Task: estimate the GGA-PBEsol result for pyrite-type GeN₂ in Pa-3.
Answer: median optical transition energy 7.725 eV

Task: estimate the Boltzmann equation in r2SCAN+U result for Mn₂GeO₄ in Fd-3m.
Answer: κ_C/(κ_P + κ_C) at T = 300 K (r2SCAN+U phonon BTE) 4.42 % and mean relative phonon linewidth at 300 K (r2SCAN+U) 2.2 %

Task: estimate the r²SCAN result for Ca3Al2N4 in C2/c.
Answer: electron effective mass m* 1.20 mₑ

Task: estimate the r²SCAN result for Ni₂HfSb in P6₃/mmc.
Answer: maximum phonon energy 30 meV

Q: What does r2SCAN+U give for ScCr(BO₃)₂ in R-3?
A: The E_f is -2.95 eV/atom.

Task: estimate the WC result for the PdAuIn₂ (110) surface in Fm-3m (d_slab = 11.7 Å) (remark: doubtful: it includes the strain energy of another functional's geometry).
Answer: surface energy γ 0.68 J/m²

Task: estimate the r²SCAN result for Mg3MnIr2 in Fd-3m.
Answer: bulk modulus B_0 105 GPa

Task: estimate the r2SCAN+rVV10 result for MgF₂ in I4₁/amd.
Answer: net magnetic moment μ 0.00 μ_B/atom